| Formula | Symmetry | Method | Result |
|---|---|---|---|
| CdSbAs | R3m | DFT-r2SCAN | conventional cell volume (hexagonal axes, 9 atoms) 226.6 Å³ |
| InGaAl2As2Sb2 | Pm, No. 6 | DFT-r2SCAN | volume of the conventional unit cell (8 atoms) 219.6 Å³ |
| LaBS3 | C2/m, No. 12 | r²SCAN+D3(BJ)-ATM+SOC | conventional cell volume 387.0 Å³; number of formula units Z 4; volume per atom 19.35 Å³ |
| PbSi5C6 | Cm, No. 8 | DFT-r2SCAN | unit cell volume (Z = 2) 274.3 Å³ |
| WIn2BiO8 (tungsten indium bismuth oxide) | Cmmm, No. 65 | DFT-PBEsol | unit cell volume (Z = 2) 312.1 Å³ |
| KAcF4 (potassium actinium fluoride) | Pmn21, No. 31 | DFT-r2SCAN | unit cell volume 210.8 Å³; number of atoms in the cell 12; volume per atom 17.57 Å³ |
| MnTiTe2 | P-3m1 | DFT-r2SCAN | volume of the conventional unit cell 96.60 Å³; number of formula units Z 1; volume per atom 24.15 Å³ |
| NiCu3 intermetallic | Pmmm, No. 47 | MACE-MPA-0 (machine-learned potential) | conventional cell volume 46.80 Å³; number of formula units Z 1; volume per atom 11.70 Å³ |
| MgGaAsPo | R3m, No. 160 | DFT-r2SCAN | unit-cell volume (hexagonal axes) 348.1 Å³; number of atoms in the cell 12 |
| Rb2HgCrF6 (rubidium mercury chromium fluoride) | Fm-3m, No. 225 | SevenNet-l3i5 (machine-learned potential) | volume of the conventional unit cell 743.7 Å³; number of formula units Z 4; volume per atom 18.59 Å³ |
| SrMnIrAs2 | I-4m2 | DFT-r2SCAN | unit cell volume (10 atoms) 201.6 Å³; volume per atom 20.16 Å³ |
| CuAg intermetallic | P-6m2, No. 187 | DFT-PBEsol | unit cell volume 28.45 Å³; number of atoms in the cell 2 |